When TiTaRe2 (Pmmm) is calculated with LDA, the volume of the unit cell is 60.34 Å³ and the number of formula units Z is 1.